When a (01-15)-oriented surface of Co3Cu5 (R-3m, No. 166) is calculated with r²SCAN, the surface energy per unit area is 1.94 J m⁻².
We ran PBEsol on a (110)-oriented surface of MgPdAu6 (Fmmm, No. 69) (d_slab = 11.7 Å) and found that its surface energy per unit area is 1.07 J m⁻².
We ran r²SCAN on a (013)-oriented surface of Zr2TiO6 (P21/c, No. 14) and found that its surface energy per unit area is 1.18 J m⁻².
We ran r²SCAN on a (11-20)-oriented surface of δ-U2Ti and found that its surface energy per unit area is 2.18 J m⁻².